Calculations on NaTl2CeI6 (space group Fm-3m) with r²SCAN+U (remark: the magnetic order is undecided) yield a largest atom-resolved magnetic moment of 1.02 μ_B, a μ_0M_s of 0.03 T and an energy change from FM to the most stable non-FM ordering of 0.0 meV per magnetic atom. With r²SCAN+U, we obtain for NiNbCl6 (space group #149) (remark: the magnetic order is undecided) a largest atom-resolved magnetic moment of 1.65 μ_B, a μ_0M_s of 0.00 T and an energy change from FM to the most stable non-FM ordering of -16 meV per magnetic atom. With r2SCAN meta-GGA, we obtain for Ti3CoOsCu (space group #156) a largest atom-resolved magnetic moment of 1.52 μ_B, a μ_0M_s of 0.08 T, a magnitude of the spin polarisation P at the Fermi energy of 42 % and an energy change from FM to the most stable non-FM ordering of 15 meV per magnetic atom. In the lab, MnBi (NiAs type, P63/mmc) shows an ordered moment of 3.95 μB (for Mn, neutron diffraction) and a saturation magnetisation of 0.779 T (290 K). With r2SCAN meta-GGA, we obtain for MnBi (space group #123) a largest atom-resolved magnetic moment of 4.35 μ_B, a μ_0M_s of 0.00 T, a magnitude of the spin polarisation P at the Fermi energy of 0.0 % and an energy change from FM to the most stable non-FM ordering of -108 meV per magnetic atom. Calculations on Mn3Fe2F12 (space group P2) with r²SCAN+U yield a largest atom-resolved magnetic moment of 4.22 μ_B, a μ_0M_s of 0.27 T and an energy change from FM to the most stable non-FM ordering of -95 meV per magnetic atom. Calculations on Rb2AgRuCl6 (space group #12) with r²SCAN+rVV10 yield a largest atom-resolved magnetic moment of 0.72 μ_B, a μ_0M_s of 0.00 T and an energy change from FM to the most stable non-FM ordering of -2 meV per magnetic atom. Calculations on CrAsS4 (space group #10) with DFT (PBE) yield a largest atom-resolved magnetic moment of 2.02 μ_B, a μ_0M_s of 0.17 T, a magnitude of the spin polarisation P at the Fermi energy of 21 % and an energy change from FM to the most stable non-FM ordering of 0.2 meV per magnetic atom. Calculations on CaFeO(PO4) (space group C2/c) with r2SCAN meta-GGA yield a largest atom-resolved magnetic moment of 3.66 μ_B, a μ_0M_s of 0.00 T and an energy change from FM to the most stable non-FM ordering of -229 meV per magnetic atom. Calculations on U2SbN2 (space group #139) with r²SCAN+rVV10 yield a largest atom-resolved magnetic moment of 1.35 μ_B, a μ_0M_s of 0.38 T, a magnitude of the spin polarisation P at the Fermi energy of 99 % and an energy change from FM to the most stable non-FM ordering of 32 meV per magnetic atom. With r2SCAN meta-GGA, we obtain for TbMnO3 (space group #62) (remark: 4f moments left out) a largest atom-resolved magnetic moment of 3.24 μ_B, a μ_0M_s of 0.00 T and an energy change from FM to the most stable non-FM ordering of -6 meV per magnetic atom. Calculations on Fe2O(PO4)F (space group Cc) with DFT (PBE) yield a largest atom-resolved magnetic moment of 3.32 μ_B, a μ_0M_s of 0.00 T and an energy change from FM to the most stable non-FM ordering of -406 meV per magnetic atom. With PBE+U, we obtain for NiMnAc2O6 (space group #148) a largest atom-resolved magnetic moment of 2.86 μ_B, a μ_0M_s of 0.46 T and an energy change from FM to the most stable non-FM ordering of 37 meV per magnetic atom. Calculations on BaMn2CmO6 (space group #123) with r²SCAN+U yield a largest atom-resolved magnetic moment of 6.64 μ_B, a μ_0M_s of 0.00 T, a magnitude of the spin polarisation P at the Fermi energy of 100 % and an energy change from FM to the most stable non-FM ordering of -5 meV per magnetic atom. With DFT (PBE), we obtain for CsPdF3 (space group #221) a largest atom-resolved magnetic moment of 0.94 μ_B, a μ_0M_s of 0.00 T and an energy change from FM to the most stable non-FM ordering of -97 meV per magnetic atom. Calculations on Gd2MnFeC4 (space group #38) with r2SCAN meta-GGA yield a largest atom-resolved magnetic moment of 7.01 μ_B, a μ_0M_s of 1.10 T, a magnitude of the spin polarisation P at the Fermi energy of 23 % and an energy change from FM to the most stable non-FM ordering of -31 meV per magnetic atom. With r2SCAN meta-GGA, we obtain for TaMn6Ir6 (space group #139) a largest atom-resolved magnetic moment of 3.67 μ_B, a μ_0M_s of 0.00 T, a magnitude of the spin polarisation P at the Fermi energy of 0.0 % and an energy change from FM to the most stable non-FM ordering of -194 meV per magnetic atom. Calculations on ThUTe2 (space group #123) with r2SCAN meta-GGA yield a largest atom-resolved magnetic moment of 2.82 μ_B, a μ_0M_s of 0.00 T, a magnitude of the spin polarisation P at the Fermi energy of 0.0 % and an energy change from FM to the most stable non-FM ordering of -36 meV per magnetic atom. With r2SCAN meta-GGA, we obtain for Ba2Cu2ThO6 (space group #139) a largest atom-resolved magnetic moment of 0.54 μ_B, a μ_0M_s of 0.00 T, a magnitude of the spin polarisation P at the Fermi energy of 0.0 % and an energy change from FM to the most stable non-FM ordering of -74 meV per magnetic atom. Calculations on Ca2Co3Ge4Si (space group #72) with r2SCAN meta-GGA yield a largest atom-resolved magnetic moment of 1.00 μ_B, a μ_0M_s of 0.08 T, a magnitude of the spin polarisation P at the Fermi energy of 6 % and an energy change from FM to the most stable non-FM ordering of 3 meV per magnetic atom. Calculations on LiCrSe2 (space group #62) with r2SCAN meta-GGA yield a largest atom-resolved magnetic moment of 2.91 μ_B, a μ_0M_s of 0.00 T and an energy change from FM to the most stable non-FM ordering of -1.6 meV per magnetic atom. Calculations on FePd7 (space group #194) with r2SCAN meta-GGA yield a largest atom-resolved magnetic moment of 3.63 μ_B, a μ_0M_s of 0.59 T, a magnitude of the spin polarisation P at the Fermi energy of 78 % and an energy change from FM to the most stable non-FM ordering of 82 meV per magnetic atom. Calculations on Cs2AgCoBr6 (space group #225) with r²SCAN+rVV10 yield a largest atom-resolved magnetic moment of 2.25 μ_B, a μ_0M_s of 0.00 T, a magnitude of the spin polarisation P at the Fermi energy of 0.0 % and an energy change from FM to the most stable non-FM ordering of -210.9 meV per magnetic atom. With r²SCAN+U, we obtain for LiFe2F6 (space group #1) (remark: the magnetic order is undecided) a largest atom-resolved magnetic moment of 4.06 μ_B, a μ_0M_s of 0.23 T and an energy change from FM to the most stable non-FM ordering of -13.5 meV per magnetic atom. Calculations on TlFe2F7 (space group #46) with r²SCAN+U yield a largest atom-resolved magnetic moment of 4.04 μ_B, a μ_0M_s of 0.00 T and an energy change from FM to the most stable non-FM ordering of -110 meV per magnetic atom.